Computed values

| compound | symmetry | case | theory | surface energy [J/m²] |
|---|---|---|---|---|
| LaCuSn(10-10) slab | No. 194 | outermost layer a half layer of La, subsurface CuSn | DFT-r2SCAN | 1.27 |
| NiPt5GaAl | P4/mmm | (110) surface | DFT-r2SCAN | 2.05 |
| CsPt3Ga4(001) slab | No. 123 | - | r2SCAN+rVV10 | 0.44 |
| HfTa5Mo4(110) slab | No. 123 | 4.5 Å film | DFT-PBEsol | 2.71 |